Li<sub>2</sub>PbF<sub>6</sub> (P-31m, trigonal) was studied in r2SCAN, where its conventional cell volume equals 101.1 Å³ and its number of formula units Z equals 1. CsCl-type YIn was studied in BLYP, where its conventional cell volume equals 56.06 Å³ and its number of atoms in the cell equals 2.